First-principles data

Calculations on tetragonal dicopper oxide (Cu₂O) in I4₁/amd with DFT (r2SCAN) yield an rms vibrational amplitude of copper along a single axis at T = 298 K of 0.133 angstrom and an rms vibrational amplitude of oxygen along a single axis at T = 298 K of 0.123 angstrom.

Calculations on monoclinic Bi₃CuS₅ in C2/m with HSE06 + SOC yield a smallest eigenvalue of the σ/τ tensor at zero doping and 300 K of 0.00045 ×10¹⁸ per Ω m s, a smallest eigenvalue of the σ/τ tensor at zero doping and 600 K of 0.027 ×10¹⁸ per Ω m s and a smallest eigenvalue of the σ/τ tensor at zero doping and 900 K of 0.11 ×10¹⁸ per Ω m s.

Calculations on tetragonal SrPd₂P₂ in I4/mmm with DFT (r2SCAN) yield an absorption cross section per unit volume of a small sphere in water from 400 to 700 nm of 19 μm²/μm³ and an absorption cross section per unit volume of a small sphere in water from 700 to 1350 nm of 11 μm²/μm³.

With r2SCAN with HSE06 band edges, we obtain for a missing oxygen atom (v_O) in beta-calcium tetraborate (site at 0 0.78 0.6, multiplicity 2, Wyckoff letter a) an emission FWHM at room temperature for hole capture in charge state +1 of 1.18 eV.

Calculations on Fm-3m LaH2(111) on R-3m KErS2(0001) with r2SCAN+rVV10 (remark: this method failed a lab check: work of separation) yield a work of separation per unit area of 0.24 J/m^2.

With hybrid DFT (HSE06), we obtain for tetragonal KTl₂Cu₂Br₇ in I4/mmm a theoretical E_g (with SOC) of 0.00 eV.

Calculations on monoclinic V₆Mo₃Ru in P2₁/m with DFT (r2SCAN) yield a minimum V–Mo interatomic distance of 2.57 angstrom, a distance between nearest vanadium atoms of 2.58 angstrom and a minimum V–Ru interatomic distance of 2.59 angstrom.

With DFT (r2SCAN), we obtain for monoclinic Cd₄ZnSTe₄ in Cm a mean bond length at the Cd site for 4-fold coordination of 2.782 angstrom.

With DFT (r2SCAN), we obtain for triclinic Sr₂BiV₃O₁₁ in P-1 a Frohlich constant for electrons of 8.44, a hole Fröhlich parameter α_h of 7.90 and an averaged LO-phonon energy E_LO of 47 meV.

With r2SCAN+rVV10, we obtain for monoclinic Na₂PbNpBr₈ in P2/m a ΔE to next VB (same spin) of 0.35 eV.

With r2SCAN+rVV10, we obtain for triclinic AsTeSe₂ in P1 an average volume per atom of 32 Å³/atom.

Calculations on hexagonal Zr₉Nb₄O₃ in P6₃/mmc with DFT (r2SCAN) yield an absorption cross section per unit volume of a small sphere in water from 400 to 700 nm of 13 μm²/μm³ and an absorption cross section per unit volume of a small sphere in water from 700 to 1350 nm of 4.0 μm²/μm³.

With r2SCAN+rVV10, we obtain for rhombohedral Cs₃LiTh₃Te₈ in R-3m a formation energy relative to the convex hull of 74 meV atom⁻¹, an atomization energy per atom of 4.26 eV per atom, a density of 5.48 g/cc and a formation energy E_f calculated with spin–orbit coupling (SOC) of -1.387 eV per atom.

With r2SCAN+U, we obtain for cubic Mn₄B₆O₁₂Te in I-43m a bulk modulus K of 173 GPa.

Calculations on MgAl2Se4 on MoSeS with r2SCAN+rVV10 with HSE06 band edges yield a ΔE_c (top layer relative to the bottom layer) of 1.06 eV.

With DFT (r2SCAN), we obtain for tetragonal Pd₃ZnIn₂ in P4/mmm a Pd 4d projected DOS at the Fermi level (states/eV per Pd atom) of 0.21, a Zn 3d projected DOS at the Fermi level (states/eV per Zn atom) of 0.008, an In 5s projected DOS at the Fermi level (states/eV per In atom) of 0.080 and an In 5p projected DOS at the Fermi level (states/eV per In atom) of 0.32.

With HSE06 + SOC, we obtain for holes in trigonal Ca₃TeS₂ in P-3m1 a 900 K Seebeck coefficient when doped to 1e+18 carriers per cubic centimeter of 574 μV/K, a 900 K Seebeck coefficient when doped to 1e+19 carriers per cubic centimeter of 376 μV/K, a 900 K Seebeck coefficient when doped to 1e+20 carriers per cubic centimeter of 184 μV/K and a 900 K Seebeck coefficient when doped to 1e+21 carriers per cubic centimeter of 65 μV/K.

With r2SCAN+rVV10, we obtain for HgGeSe in P21/m a V_zz at the Ge nucleus of -4.20 ×10²¹ V/m², a η_Q(Ge) of 0.16, an absolute value of the nuclear quadrupole coupling constant of germanium of 19.9 MHz, a highest zero-field quadrupole resonance frequency of the Ge nuclei of 3.31 MHz, a V_zz at the Se nucleus of -4.47 ×10²¹ V/m² and a η_Q(Se) of 0.69.

Calculations on trigonal BaMo(AsO₄)₂ in P-3 with hybrid DFT (HSE06) yield a theoretical energy band gap of 2.2 eV.

Calculations on monoclinic Cs₃RuF₆ in C2/m with DFT (r2SCAN) yield an n-type DOS effective mass of 19 m₀, a conduction band effective density of states N_c at room temperature of 2.1e+21 per cm³, an energy offset of the next same-spin conduction band of 1.80 eV, an energy of the opposite-spin conduction band minimum above the CBM of 1.53 eV, a hole density-of-states effective mass of 19 m₀ and an effective density of states for holes at room temperature of 2e+21 per cm³.

With hybrid DFT (HSE06), we obtain for trigonal ErSc₃In₂N₆ in P3m1 an average volume per atom of 12 Å³/atom.

With DFT (r2SCAN), we obtain for tetragonal LaNiSb₂ in P4/nmm an average volume per atom of 25 Å³/atom.

Calculations on amorphous Sn73W19In8 oxide with r2SCAN+rVV10 (remark: a learned potential made the glass) yield a clamped-ion relative permittivity of 4.02 and an ε_s of 12.8.

Calculations on LaIrCuGe2 in I-4m2 with DFT (r2SCAN) yield a plasma frequency ω_p of 4.29 eV, a Fermi velocity v_F (rms) of 4.82 ×10⁵ m/s, a resistivity–mean free path product (ρλ) of 15.1 ×10⁻¹⁶ Ω m², a smallest intraband plasma frequency of 3.61 eV, a maximum plasma frequency of 5.40 eV and a ρ_0λ along the best axis of 10.7 ×10⁻¹⁶ Ω m².

With DFT (r2SCAN), we obtain for trigonal Pd₂In₃ in P-3m1 (-2.4% biaxial strain in (0001), no Poisson relaxation) a mean density of states in a window of roughly ±0.2 eV centred on E_F of 0.257 states/eV per atom.

With DFT (PBEsol), we obtain for a (010) film of PdNi₂P (approximately 8 Å thick, indexed in the ordered unit cell, with Pt on the outermost Pd sites) a mean nearest-neighbor separation of 2.259 angstrom, a thickness between the outermost atoms of 6.978 angstrom and a minimum distance d_min from a substitution site to any atom in the rest of the slab of 2.337 angstrom.

With hybrid DFT (HSE06), we obtain for RbNd2CuSeS3 in Cmcm (remark: 4f levels left out) a theoretical energy band gap of 1.6 eV.

Calculations on triclinic C₁₄H₁₇FO₄ in P-1 with r2SCAN+rVV10 yield a C 2p orbital occupancy per atom of 2.7, an occupied C 2p band center relative to the valence band maximum of -4.89 eV, a H 1s orbital occupancy per atom of 0.7, an occupied H 1s band center relative to the valence band maximum of -5.35 eV, an O 2p orbital occupancy per atom of 4.6 and an occupied O 2p band center relative to the valence band maximum of -4.70 eV.

Calculations on tetragonal AuAlSn in P4/nmm with DFT (r2SCAN) yield an Au 5d projected DOS at the Fermi level (states/eV per Au atom) of 0.080, an Al 3p projected DOS at the Fermi level (states/eV per Al atom) of 0.18, a Sn 5s projected DOS at the Fermi level (states/eV per Sn atom) of 0.077 and a Sn 5p projected DOS at the Fermi level (states/eV per Sn atom) of 0.35.

Calculations on open-framework Si (Si24) in Cmcm (-0.8% uniaxial strain along [010]) with DFT (r2SCAN) yield a wavenumber of the lowest-lying optical phonon at the Brillouin zone centre (negative if imaginary) of 58.32 cm^-1.

With MACE-MPA-0 (machine-learned potential), we obtain for triclinic Mg₄Cd₂TeSe₅ in P1 (under uniaxial strain of -2% in the [001] direction) an E_strained − E_unstrained of 1.606 meV atom⁻¹ and a σ_uniaxial (tensile > 0) of -0.863 GPa.

Calculations on rhombohedral InAl₃P₂Sb₂ in R3m with DFT (PBEsol) yield a bulk modulus K of 62 GPa.